Computed values

tetragonal Ti2Pd9Sb in P4/mmm; r2SCAN; N_3d(EF) of Ti in states/(eV·Ti atom) 0.67; N_4d(EF) of Pd in states/(eV·Pd atom) 0.21; N_5s(EF) of Sb in states/(eV·Sb atom) 0.018; N_5p(EF) of Sb in states/(eV·Sb atom) 1.03
Ag5Br6 in C2/m; r2SCAN+rVV10; N_4d(EF) of Ag in states/(eV·Ag atom) 0.31; N_4p(EF) of Br in states/(eV·Br atom) 0.41
rhombohedral SrLa2Co in R-3m; r2SCAN; N_4d(EF) of Sr in states/(eV·Sr atom) 0.82; N_5d(EF) of La in states/(eV·La atom) 0.65; N_4f(EF) of La in states/(eV·La atom) 0.056; N_3d(EF) of Co in states/(eV·Co atom) 0.22
Y3Ru2Hg in P4/mmm; r2SCAN; N_4d(EF) of Y in states/(eV·Y atom) 0.49; N_4d(EF) of Ru in states/(eV·Ru atom) 0.46; N_5d(EF) of Hg in states/(eV·Hg atom) 0.024
tetragonal Y4As3S in I4/mmm; r2SCAN; N_4d(EF) of Y in states/(eV·Y atom) 0.34; N_4s(EF) of As in states/(eV·As atom) 0.002; N_4p(EF) of As in states/(eV·As atom) 0.068; N_3p(EF) of S in states/(eV·S atom) 0.039
tetragonal Ba2Sc2Sb2P in I4/mmm; r2SCAN+rVV10; N_5d(EF) of Ba in states/(eV·Ba atom) 1.06; N_3d(EF) of Sc in states/(eV·Sc atom) 1.42; N_5s(EF) of Sb in states/(eV·Sb atom) 0.010; N_5p(EF) of Sb in states/(eV·Sb atom) 0.088; N_3p(EF) of P in states/(eV·P atom) 0.098
hexagonal Ba9In3N2 in P63/mmc; r2SCAN; N_5d(EF) of Ba in states/(eV·Ba atom) 0.44; N_5s(EF) of In in states/(eV·In atom) 0.013; N_5p(EF) of In in states/(eV·In atom) 1.31; N_2p(EF) of N in states/(eV·N atom) 0.11
ScFe2Pt9 in P4/mmm; r2SCAN; N_3d(EF) of Sc in states/(eV·Sc atom) 0.16; N_3d(EF) of Fe in states/(eV·Fe atom) 0.29; N_5d(EF) of Pt in states/(eV·Pt atom) 0.72
orthorhombic Sc3Cu4Ge4 in Immm; r2SCAN; N_3d(EF) of Sc in states/(eV·Sc atom) 0.37; N_3d(EF) of Cu in states/(eV·Cu atom) 0.072; N_4s(EF) of Ge in states/(eV·Ge atom) 0.010; N_4p(EF) of Ge in states/(eV·Ge atom) 0.14
cubic ErBe13 in Fm-3c; r2SCAN; N_5d(EF) of Er in states/(eV·Er atom) 0.55
Sr2Pd3As5 in Ibam; r2SCAN; N_4d(EF) of Sr in states/(eV·Sr atom) 0.19; N_4d(EF) of Pd in states/(eV·Pd atom) 0.37; N_4s(EF) of As in states/(eV·As atom) 0.062; N_4p(EF) of As in states/(eV·As atom) 0.46
orthorhombic LuCu3Al2 in Cmmm; r2SCAN; N_5d(EF) of Lu in states/(eV·Lu atom) 0.68; N_4f(EF) of Lu in states/(eV·Lu atom) 0.002; N_3d(EF) of Cu in states/(eV·Cu atom) 0.10; N_3p(EF) of Al in states/(eV·Al atom) 0.36